First-principles data

When hexagonal TaCo2Ge (P63/mmc) is calculated with DFT (r2SCAN), the crystal density is 11.78 g cm⁻³, the energy above the lowest-energy combination of other phases is 101 meV per atom, the crystal binding energy relative to isolated atoms is 5.58 eV/atom and the DOS at the Fermi level is 0.41 per eV per atom.

We ran DFT (r2SCAN) on orthorhombic TlRbO2 (Fdd2) and found that its crystal density is 6.95 g cm⁻³ and its crystal binding energy relative to isolated atoms is 3.23 eV/atom.

When orthorhombic RbLi6B2O6F (Pnma) is calculated with DFT (r2SCAN), the crystal density is 2.56 g cm⁻³, the energy above the lowest-energy combination of other phases is 5 meV per atom and the crystal binding energy relative to isolated atoms is 5.00 eV/atom.

We ran DFT (r2SCAN) on GdZnGa (P63/mmc) and found that its crystal density is 7.92 g cm⁻³, its energy above the lowest-energy combination of other phases is 19 meV per atom, its crystal binding energy relative to isolated atoms is 3.39 eV/atom and its DOS at the Fermi level is 0.52 per eV per atom.

We ran DFT (r2SCAN) on tetragonal Al2IrPt (I-4m2) and found that its crystal density is 12.91 g cm⁻³, its average nearest-neighbor distance ⟨dNN⟩ is 2.583 Å, its cell parameter a is 3.653 Å, its c is 8.504 Å and its ⟨d⟩ from the Ir site to its 12 NNs is 2.730 Å.

When monoclinic W2Y3SbO12 (Pc) is calculated with DFT (r2SCAN), the crystal density is 6.88 g cm⁻³, the energy above the lowest-energy combination of other phases is 31 meV per atom and the crystal binding energy relative to isolated atoms is 6.52 eV/atom.

When cubic NiS (Fm-3m) is calculated with DFT (PBEsol), the crystal density is 5.977 g cm⁻³, the average nearest-neighbor distance ⟨dNN⟩ is 2.327 Å, the cell parameter a is 4.655 Å and the minimum Ni–neighbor distance d_min is 2.327 Å. In experiments on NiS (phase not stated), the density is 5.3 g/cm³.

We ran DFT (r2SCAN) on SrRuO3 (R-3c) and found that its crystal density is 6.48 g cm⁻³. As measured, SrRuO3 (orthorhombic perovskite, Pnma) has a density of 6518 kg/m³.